According to VASP (tuned hybrid, single points), an excess hole in strained corundum-type Al$_{2}$O$_{3}$ (ε = −2.5%, −2%) has a polaron stabilisation energy of 0.650 eV, a hopping energy barrier ΔE$_{hop}$ of 0.267 eV and an optical trap depth of 2.57 eV.